Ba$_{3}$NF$_{3}$ (P2$_{1}$/m, monoclinic), point defect S$_{N}$; r2SCAN with HSE06 band edges (remark: further charges may be stable); transition level above valence band (+1/0) 2.26 eV; transition level below conduction band (+1/0) 0.01 eV
Cu$_{2}$CdSiSe$_{2}$S$_{2}$ (C2, monoclinic), point defect H$_{i}$; r2SCAN with HSE06 band edges; transition level above valence band (+1/-1) 1.03 eV; transition level below conduction band (+1/-1) 0.83 eV
monoclinic ZrO2 (P21/c), La on Zr's site next to Ti on Zr's site; hybrid DFT (HSE06) (remark: the host may rearrange around La_Zr–Ti_Zr(+1)); transition level above valence band (+1/0) 0.31 eV; transition level below conduction band (+1/0) 4.89 eV
Y4Al2O9 (P21/c), Mg on Y's site, site 4e at 0.34 0.13 0.94; r2SCAN with HSE06 band edges (remark: further charges may be stable); transition level above valence band (0/-1) 1.52 eV; transition level below conduction band (0/-1) 4.51 eV
Zn3BeTe4 (P-43m), Zn on Te's site; r2SCAN+rVV10 with HSE06 band edges; transition level above valence band (-1/-2) 1.85 eV; transition level below conduction band (-1/-2) 0.92 eV
Mg3WO6 (R-3), interstitial O; r2SCAN with HSE06 band edges; transition level above valence band (+2/+1) 0.86 eV; transition level below conduction band (+2/+1) 3.94 eV; transition level above valence band (+1/0) 1.41 eV; transition level below conduction band (+1/0) 3.40 eV; transition level above valence band (0/-2) 2.73 eV; transition level below conduction band (0/-2) 2.08 eV
Cu2CdGeTe4 (I-42m), interstitial H; r2SCAN+rVV10 with HSE06 band edges; transition level above valence band (+1/0) 0.67 eV; transition level below conduction band (+1/0) 0.02 eV
kesterite Ag$_{2}$ZnSnS$_{4}$, point defect Al$_{Zn}$; r2SCAN with HSE06 band edges; transition level above valence band (+1/0) 1.61 eV; transition level below conduction band (+1/0) 0.03 eV